Simulation summary

Mg4CuGa in I422, +3% biaxial strain in the (100) plane, other dimensions held
functional: DFT (PBEsol)
lowest zone-center optical phonon frequency (negative if imaginary): 102.1 1/cm